* Si₅Se₇ [C2/m]: HSE06 (remark: doubtful: it relaxed to a cell whose proportions differ from the given one's by over 8%) volume of the unit cell 567.9 Å³, number of formula units Z 2, volume per atom 23.66 Å³
* NaZnSb (sodium zinc antimonide) [P4/nmm]: PET-OMAD-S (machine-learned potential) unit cell volume 142.8 Å³, number of atoms in the cell 6
* scheelite-type ZrGeO₄: PBEsol unit-cell volume (24 atoms) 249.6 Å³
* Li₂SiO₃ [Cmc2₁]: HSEsol unit-cell volume 229.9 Å³, number of formula units Z 4
* BaNiSi (barium nickel silicide) [P4/nmm]: r²SCAN conventional cell volume 162.8 Å³, number of atoms in the cell 6
* TiNbSe₂Te₂ [P3m1]: rev-vdW-DF2 conventional cell volume (Z = 1) 148.2 Å³
* Ag₃Cu₄O₈ (silver copper oxide) [P1̄]: r²SCAN cell volume V (Z = 1) 183.8 Å³
* Ti2CS [P63/mmc]: LAK volume of the conventional unit cell 102.0 Å³, number of formula units Z 2